DFT results

## palladium vanadium oxide PdV2O6 (P-1), temperature: 300
r2SCAN+U results
lattice thermal conductivity along the most conductive direction at 300 K (BTE, r2SCAN+U): 7.31 W/(m·K)
orientation-averaged κph at 300 K with all elements monoisotopic (Boltzmann transport, r2SCAN with a Hubbard U correction): 5.70 W/(m·K)
Γ_4ph/Γ_total of heat-carrying phonons at 300 K (r2SCAN+U, BTE): 17.8 %
MFP above which phonons contribute half of κL at 300 K from the Boltzmann transport equation with r²SCAN+U: 10.6 nm
κph,a (300 K, r2SCAN+U BTE): 5.75 W/(m·K)
b-axis κL at 300 K from the phonon BTE with r2SCAN+U: 6.21 W/(m·K)

## strontium tungsten oxide Sr3WO6 (Pnma), temperature: 300
r2SCAN+U results
lattice thermal conductivity along the most conductive direction at 300 K (BTE, r2SCAN+U): 1.45 W/(m·K)
orientation-averaged κph at 300 K with all elements monoisotopic (Boltzmann transport, r2SCAN with a Hubbard U correction): 1.40 W/(m·K)
Γ_4ph/Γ_total of heat-carrying phonons at 300 K (r2SCAN+U, BTE): 9.1 %
MFP above which phonons contribute half of κL at 300 K from the Boltzmann transport equation with r²SCAN+U: 17.3 nm
κph,a (300 K, r2SCAN+U BTE): 1.35 W/(m·K)
b-axis κL at 300 K from the phonon BTE with r2SCAN+U: 1.45 W/(m·K)